compound & symmetry & functional & result \\
\hline
YFeO4 & I41/amd & r²SCAN+U & shortest Fe–O bond length 1.71 Å; shortest Y–O bond length 2.33 Å \\
Ca3PdIn3Ge2 & No. 189 & r²SCAN & shortest In–Ge bond length 2.83 Å; shortest Pd–In bond length 2.85 Å; shortest Ca–Pd bond length 3.07 Å \\